Computed values

KRh2As2 (I4/mmm) / r²SCAN+rVV10 / plasma energy along the a direction 4.08 eV / plasma frequency ωp along b 4.08 eV / c-axis plasma frequency 1.57 eV / largest principal value of the plasma frequency tensor 4.08 eV